Calculated properties

At the r2SCAN+rVV10 with HSE06 band edges level, I-42d CdGeAs2(100) with a Pnma SrZrO3(010) overlayer shows a valence offset (film less substrate) of -2.78 eV and a conduction offset (film less substrate) of 2.07 eV. According to DFT-LDA, a sheet of Po3Bi2 (two layers, parallel, Po over Po) has a binding energy of the two layers of 0.212 J/m². According to GGA-PBEsol, Br_S in Pt2AgS4 (platinum silver sulfide) (I41/amd, No. 141) (1 in 16) has a substitution energy of 0.57 eV. At the HSEsol level, ilmenite TiCoO3 shows a calculated least direct gap of 3.55 eV.